Crystal, Symmetry, Functional, Result
Na₅Er₄Si₄O₁₆F, I4̄, r2SCAN, conventional cell volume 703.2 Å³; number of formula units Z 2
TiNiSi4, Amm2, r2SCAN, conventional cell volume (Z = 2) 158.9 Å³; volume per atom 13.24 Å³
CsRbGeF₆, P312, r2SCAN, conventional cell volume (Z = 1) 196.9 Å³
Ti₃Co₃Si₂Ge, P6̄, PBE, conventional cell volume (9 atoms) 119.2 Å³
Ge₉Si, I4̄, OFR2, conventional cell volume 445.1 Å³; number of formula units Z 2
BaPdCuGa, R3m, r2SCAN, "conventional cell volume (hexagonal axes, 12 atoms) 280.0 Å³; volume per atom 23.34 Å³"
Au₄SnSb, P4/mmm, PBEsol, conventional cell volume (Z = 1) 117.5 Å³; volume per atom 19.58 Å³
AgCuCdSnS₄, I4̄, PBEsol, conventional cell volume 355.1 Å³; number of formula units Z 2
BaHfAs₂, C2/m, r2SCAN+rVV10, conventional cell volume (8 atoms) 210.0 Å³
rhombohedral Sb2Se3, R-3m, optB86b-vdW, "conventional cell volume (hexagonal axes, Z = 3) 406.4 Å³"
MgTi₂B₂O, Cmmm, PBE, conventional cell volume (12 atoms) 129.0 Å³
MgLiCuSnS₄, I4̄, LDA, conventional cell volume 324.6 Å³; number of formula units Z 2